{"formula": "BrHgO3P", "sg": "P21", "xc": "HSE06", "theoretical minimum vertical gap between the valence and conduction bands [eV]": 3.61}
{"formula": "I3NbO", "sg": "C2", "xc": "HSE06", "theoretical minimum vertical gap between the valence and conduction bands [eV]": 1.57}
{"formula": "AlF3", "sg": "R32", "xc": "HSE06", "theoretical minimum vertical gap between the valence and conduction bands [eV]": 10.62, "measured": "AlF3 (R-3c): band gap 11.0 eV (approximate value)"}
{"formula": "CoGaS3", "sg": "Cmc21", "xc": "HSE06", "theoretical minimum vertical gap between the valence and conduction bands [eV]": 1.76}
{"formula": "KMnP", "sg": "P4/nmm", "xc": "HSE06", "theoretical minimum vertical gap between the valence and conduction bands [eV]": 2.08}
{"formula": "Ge4O12ThZn2", "sg": "P4/nbm", "xc": "HSE06", "theoretical minimum vertical gap between the valence and conduction bands [eV]": 4.49, "crystallographic density D_x [g/cm3]": 5.94}
{"formula": "As3Cd4Cs", "sg": "P4/mmm", "xc": "HSE06", "theoretical minimum vertical gap between the valence and conduction bands [eV]": 0.84}
{"formula": "Cs2FeNiO4", "sg": "P2221", "xc": "r2SCAN+U", "theoretical minimum vertical gap between the valence and conduction bands [eV]": 1.93}
{"formula": "BrH2Y", "sg": "R-3m", "xc": "HSE06", "theoretical minimum vertical gap between the valence and conduction bands [eV]": 2.70}
{"formula": "Na2O3Si", "sg": "Cmc21", "xc": "r2SCAN", "theoretical minimum vertical gap between the valence and conduction bands [eV]": 4.93}
{"formula": "Co2O6Sr3", "sg": "C2/c", "xc": "r2SCAN+U", "theoretical minimum vertical gap between the valence and conduction bands [eV]": 1.58}
{"formula": "F8Li6Mg", "sg": "Fm-3m", "xc": "r2SCAN", "theoretical minimum vertical gap between the valence and conduction bands [eV]": 9.62}